Calculated properties

- VSSe (P3m1): PBE+D3(BJ) volume of the conventional unit cell (12 atoms) 213.7 Å³, volume per atom 17.81 Å³
- Cr3Ta3N4 (P4mm): PET-OMat-S (machine-learned potential) volume of the conventional unit cell 107.7 Å³, number of formula units Z 1
- BiSb3SeTe5 (Cm): PBE+D3 volume of the conventional unit cell (Z = 2) 650.3 Å³
- TiHfSi2O8 (Immm): MACE-MPA-0 (machine-learned potential) volume of the conventional unit cell 233.2 Å³, number of atoms in the cell 24
- Ga5P4Sb (R3m): PET-MAD-S 1.6 (machine-learned potential) volume of the conventional unit cell (hexagonal axes) 653.6 Å³, number of formula units Z 3
- HfNi2Ge2 (I4/mmm): DFT-HSE06 volume of the conventional unit cell 144.5 Å³, number of atoms in the cell 10
- Ni2LuGe2 (I4/mmm): DFT-r2SCAN volume of the conventional unit cell 154.2 Å³, number of atoms in the cell 10, volume per atom 15.42 Å³
- Ga2AlPBi2 (Imm2): DFT-r2SCAN volume of the conventional unit cell 332.2 Å³, number of atoms in the cell 12
- La10N2O4Se7S (Cm): DFT-r2SCAN volume of the conventional unit cell (48 atoms) 1135 Å³
- LuCmV2O8 (I-4m2): DFT-r2SCAN volume of the conventional unit cell (24 atoms) 323.8 Å³
- Zn2CuMg (I4/mmm): DFT-r2SCAN volume of the conventional unit cell 114.9 Å³, number of formula units Z 2
- barytocalcite CaBaC2O6: MACE-MPA-0+D3(BJ) (machine-learned potential) volume of the conventional unit cell 270.1 Å³, number of atoms in the cell 20
- V2FeW (P4/mmm): PET-OMat-S (machine-learned potential) volume of the conventional unit cell 53.44 Å³, number of atoms in the cell 4
- V4GeSn3 (Amm2): MACE-MPA-0 (machine-learned potential) volume of the conventional unit cell 324.5 Å³, number of atoms in the cell 16, volume per atom 20.28 Å³
- AlHgCsF6 (P312): DFT-PBEsol volume of the conventional unit cell 171.0 Å³, number of formula units Z 1, volume per atom 19.00 Å³
- Y2LaS4 (Cmcm): DFT-r2SCAN volume of the conventional unit cell 673.7 Å³, number of formula units Z 4, volume per atom 24.06 Å³